r²SCAN with spin–orbit coupling run on Tl2InI3 [Immm] finished: spin-splitting energy ΔE (VB) = 0.00 meV, VB spin-splitting coefficient α = 0.00 eV Å, spin-orbit-induced spin splitting in the conduction band = 0.00 meV, spin-splitting parameter α of the conduction band = 0.00 eV Å